At the r2SCAN meta-GGA level, Mn2Ni10AlGa3 (Amm2) (remark: another spin order may be lower) shows a total spin moment of 10.19 μB per formula unit.

According to r²SCAN+rVV10, rokühnite (H₄FeO₂Cl₂) (remark: other calculations of this phase find no net moment) has a total magnetic moment of 4.00 μB per formula unit.

According to r²SCAN+rVV10, CrGaS₃ (Cmc2₁) (remark: another spin order may be lower) has a net moment per formula unit of 3.0 μB.

According to DFT-LDA, CoPtNi₂Al₄ (P4mm) has a magnetic moment of 0.29 μB/formula unit.